First-principles data

HSE06 predicts that Mg on Hf's site next to a vacancy of O in HfZrO4 (space group Pc) (an ordered alloy) (remark: the host may rearrange around Mg_Hf–v_O(+2); a lower state of Mg_Hf–v_O(+2) may be missing; shallow levels aren't counted) has a highest stable charge state of 2 e.

PBEsol predicts that Pd3Pt3GeSi2 (space group P-6) has a formation energy per atom of -0.70 eV atom⁻¹.

r2SCAN+rVV10 predicts that a sheet of PdSeO3 (space group C2/m) (3 layers) has a surface ionization energy of 5.03 eV.

r2SCAN+rVV10 predicts that Th5As4Te (space group R-3m) has a V/N of 27.8 A^3/atom.

HSEsol gives Rb2Sn4TeI8 (space group I4/m) (remark: without LO-TO splitting) a top zone-centre optical mode of 137 cm⁻¹.

Boltzmann equation in PET-MAD, on a structure that the potential relaxed and DFT didn't, with Sr's mass set to 40.1 predicts that Sr3Ga2Ge4O14 (space group P321) (temperature: 300, mass of: Sr, mass: 40.1) has a wave-like tunneling fraction of κL at room temperature from the Boltzmann transport equation with a machine learning potential and one element's atomic mass altered of 16.73 %, a relative contribution of four-phonon processes to the scattering of heat-carrying modes at room temperature, from the Boltzmann transport equation with a machine-learned potential and one element's atomic mass modified of 5.6 %, a phonon MFP at 50% κL accumulation at room temperature from the MLIP-based BTE with the atomic mass of one element modified of 23.3 nm, an a-axis lattice thermal conductivity at room temperature (BTE, machine-learned potential, atomic mass of one element modified) of 2.58 W/m-K, a b-axis lattice thermal conductivity κ_lat at room temperature with mass substitution on one element (machine-learned interatomic potential, phonon BTE) of 2.58 W/m-K and a κ_lat,c (300 K, BTE, ML potential, mass substitution on one element) of 3.41 W/m-K.

PBEsol predicts that Ba2SrNa (space group F-43m) (at the lattice parameters of Ba2SrCa) has an e-ph coupling constant of 0.751 and a conduction-electron mean free path at room temperature of 2.467 nm.

r2SCAN+U gives CaFe3O(PO4)3 (space group P2_1/m) a 1D u_rms(Ca) at 298 K of 0.090 angstrom, a 1D u_rms(Fe) at 298 K of 0.074 angstrom, a 1D u_rms(P) at 298 K of 0.071 angstrom and a 1D u_rms(O) at 298 K of 0.097 angstrom.

WC predicts that W (space group Fd-3m) ((001) in-plane biaxial strain of +2.25%, no out-of-plane cell relaxation) has a density of electronic states g(E) within roughly 0.2 eV on either side of the Fermi level of 1.450 states/eV per atom.

r2SCAN+rVV10 predicts that TlSr2AcS4 (space group P2/m) has an average electron effective mass of 0.54 m_0.

HSE06 predicts that Sb-site O in InAl2Sb3 (space group Cc) (site at 0.13 0.09 0.39, multiplicity 4, Wyckoff letter a) has a (+/−) defect level above the top of the valence band of 0.60 eV, a (+/−) defect level below the bottom of the conduction band of 1.02 eV, a (−/2−) defect level above the top of the valence band of 1.59 eV, a (−/2−) defect level below the bottom of the conduction band of 0.03 eV, a (2−/3−) defect level above the top of the valence band of 1.59 eV and a (2−/3−) defect level below the bottom of the conduction band of 0.02 eV.

r2SCAN+rVV10 gives VMoTe2Cl6O3F7 (space group Pm) a density of 3.64 g/cc and a cohesive energy (E_coh) of 3.82 eV atom⁻¹.

r2SCAN+U+rVV10 predicts that Co2(TeO3)Cl2 (space group P2_1/m) has a 3d orbital population per Co atom (occupied states) of 7.2, an occupied Co 3d band centre relative to the VBM of -2.82 eV, a 5s orbital population per Te atom (occupied states) of 1.4, an occupied Te 5s band centre relative to the VBM of -8.54 eV, a 5p orbital population per Te atom (occupied states) of 1.9 and an occupied Te 5p band centre relative to the VBM of -4.63 eV.

r2SCAN with HSE06 band edges predicts that a N self-interstitial in wurtzite-derived Mg2PN3 (in the growth regime where the defect forms most readily) has an energy of formation for net charge +3 with the electron chemical potential at the VBM of 4.97 eV, an energy of formation for net charge +2 with the electron chemical potential at the VBM of 4.44 eV, an energy of formation for net charge 0 with the electron chemical potential at the VBM of 4.94 eV, an energy of formation for net charge -1 with the electron chemical potential at the VBM of 7.06 eV, an energy of formation for net charge -2 with the electron chemical potential at the VBM of 12.11 eV and an energy of formation for net charge -3 with the electron chemical potential at the VBM of 15.91 eV.

r2SCAN gives Cu2O (space group Imma) a stiffness coefficient c44 of 5.4 GPa, a stiffness coefficient c55 of 4.3 GPa and a stiffness coefficient c66 of 26.4 GPa.

PBEsol gives Rb2AgCoCl6 (space group P-3m1) a direction-averaged hole mass mh (harmonic mean) of 2.859 m_0, an isotropic shear modulus μ (Hill approximation) of 5.98 GPa, a VRH Young's modulus of 15.48 GPa, an elastic constant C11 of 27.88 GPa and an elastic constant C12 of 8.65 GPa.